DFT results

We ran MACE-MPA-0 (machine-learned potential) on orthorhombic Sc2NiGa2 intermetallic (Amm2, #38) and found that its unit-cell volume (Z = 2) is 172.8 Å³.